Computed values

Sn6GaCa7KTe7O42 (P3, no. 143)
functional: r2SCAN+rVV10
rigidity modulus: 46 GPa
tensile modulus: 120 GPa